With r2SCAN+rVV10, we obtain for BaLiN in I4/mmm, no. 139 a unit cell volume of 248.0 Å³ and a number of atoms in the cell of 12. Calculations on Pb3SnO6 in R-3 with r²SCAN yield a unit cell volume (hexagonal axes) of 432.2 Å³ and a number of formula units Z of 3. Calculations on Pt3CoO6 in Cmmm, no. 65 with r2SCAN+U yield a unit cell volume of 223.6 Å³ and a number of atoms in the cell of 20. With r2SCAN+rVV10, we obtain for Ga2In2N3Sb in P3m1, no. 156 a unit cell volume of 136.0 Å³ and a number of atoms in the cell of 8. With MS2, we obtain for Pt2Al3 in P-3m1 a unit cell volume (5 atoms) of 79.20 Å³. With LDA, we obtain for AlMo2Li3O6 in C2/m, no. 12 a unit cell volume of 204.5 Å³ and a number of atoms in the cell of 24. With EAM (force field), we obtain for AlCuCo2 in C2/c, no. 15 a unit cell volume (16 atoms) of 200.3 Å³. With HSE06, we obtain for VLiTe2 in P6_3/mmc, no. 194 a unit cell volume of 168.3 Å³ and a number of atoms in the cell of 8.